DFT results

With r2SCAN+rVV10, we obtain for the 2D heterostructure ZrSSe/W₀.₇₅Mo₀.₂₅Se₂ a binding energy of 15.7 meV/Å², a spacing of 3.51 Å and an interface dipole of 0.103 eV.